DFT results

When orthorhombic Ba2NiF6 (barium nickel fluoride) (space group #64) is calculated with r²SCAN+U, the ΔE_f is -3.48 eV/atom. When Cd2MgHg3Zn2S8 (space group C2) is calculated with PET-OMAD-S (machine-learned potential), the ΔE_f is -0.61 eV/atom. We ran MACE-MPA-0+D3(BJ) (machine-learned potential) on tetragonal ordered Sr0.75Ba0.25S (space group #123) and found that its ΔE_f is -2.26 eV/atom. We ran PET-OMat-S (machine-learned potential) on MgSc2Pd3 (space group P4/mmm) and found that its ΔE_f is -0.85 eV/atom. When tetragonal intermetallic MnCu5Ga2 (space group #123) is calculated with DFT-r2SCAN, the ΔE_f is -0.10 eV/atom. When ZnTi2Mo (space group P4/mmm) is calculated with DFT-PBEsol, the ΔE_f is -0.22 eV/atom. We ran DFT-PBEsol on rhombohedral RuGe (ruthenium germanide) (space group #166) and found that its ΔE_f is 0.15 eV/atom. We ran DFT-r2SCAN on hexagonal Al1 C2 Hf4 N1 (space group #186) and found that its ΔE_f is -1.15 eV/atom. When MgNb2N2 (space group P-3m1) is calculated with vdW-DF-cx, the ΔE_f is -0.90 eV/atom. When orthorhombic CsRbCdGe (cesium rubidium cadmium germanide) (space group #38) is calculated with DFT-r2SCAN, the ΔE_f is -0.19 eV/atom. We ran DFT-r2SCAN on tetragonal intermetallic MgPd5Ga2 (space group #139) and found that its ΔE_f is -0.60 eV/atom. When Tl-1201 (TlSr2CuO5) (space group #123) is calculated with DFT-r2SCAN, the ΔE_f is -1.80 eV/atom.